Computed values

EAM (force field) run on NiTa4 (Fmmm, orthorhombic) finished: conventional cell volume = 327.5 Å³, number of formula units Z = 4